Within r²SCAN+SOC, positive charge carriers (holes) in wurtzite-derived Mg2PN3 is found to have a highest power factor over relaxation time (300 K) of 12 ×10¹⁰ W/(m K² s), a highest power factor over relaxation time (600 K) of 37 ×10¹⁰ W/(m K² s) and a highest power factor over relaxation time (900 K) of 61 ×10¹⁰ W/(m K² s).
Within DFT-r2SCAN, RaLaZnAmO5 [Fmmm] is found to have a formation energy of -2.86 eV/atom.
BaLaNO [R3m] was studied in DFT-r2SCAN, where its volume equals 19.9 Å³/atom.
Within DFT-r2SCAN, Ni3Sb2S2 [C2/m] is found to have a states at Fermi level with spin-orbit coupling of 0.29 per eV per atom.